Simulation summary

Calculations on Bi substituting for Te in KHgTlTe (F-43m) (1 in 8) with hybrid DFT (HSE06) yield a net spin moment of the cell of 1 μB and a largest spin moment on one atom of 0.252 μB.
With DFT (r2SCAN), we obtain for Mo(Cr) in SrMnCr₂O₈ (strontium manganese chromium oxide) (P3̄, No. 147) (1 in every 6 substituted) (remark: not the ground state) a net spin moment of the cell of 15 μB and a largest spin moment on one atom of 4.097 μB.
Calculations on Bi(Pb) (6-fold site) in red lead (Pb₃O₄) (1 in every 12 substituted) with r2SCAN+rVV10 yield a net spin moment of the cell of 0.998 μB and a largest spin moment on one atom of 0.147 μB.
With DFT (PBEsol), we obtain for neutral Va(Se) (site 3 of 4) in RbCrSnSe₄ (rubidium chromium tin selenide) (Pm, No. 6) (28-site supercell) a net spin moment of the cell of 12 μB and a largest spin moment on one atom of 2.928 μB.
With DFT (r2SCAN), we obtain for Ag substituting for Pd in Sc2Pd (Fd-3m) (1 in 8) (remark: doubtful: the moment doesn't fit the electron count, so bands are partly filled on this k-mesh) a net spin moment of the cell of 0.752 μB and a largest spin moment on one atom of 0.055 μB.
Calculations on Sb(Se) (site 1 of 2) in SeS₂ (P1, No. 1) (1 in every 12 substituted) with mBEEF yield a net spin moment of the cell of 0.999 μB and a largest spin moment on one atom of 0.374 μB.
Calculations on Zr(V) in V₂Ag₂MgBaO₈ (P3̄, No. 147) (x_Zr = 16.7%) with DFT (r2SCAN) yield a net spin moment of the cell of 1 μB and a largest spin moment on one atom of 0.210 μB.